Computed values

| formula | method | r2SCAN electron-phonon resistivity at 300 K in the lowest-resistivity direction [μΩ cm] |
|---|---|---|
| AlNTi₂ MAX phase | r²SCAN | 15.90 |